{"compound": "BiScO3", "space_group": "R3c", "method": "r2SCAN meta-GGA", "highest thickness-shear piezoelectric coupling K² [%]": 46.7, "largest effective transverse piezoelectric coefficient of a clamped film [C m⁻²]": 4.83, "maximum harvesting FOM (e31,f)²/(ε_0ε_r) [GPa]": 38.1}